DFT results

When trigonal CsNpVBr₆ (cesium neptunium vanadium bromide) [P312, #149] is calculated with r2SCAN+U, the volume per atom is 40.9 A^3/atom.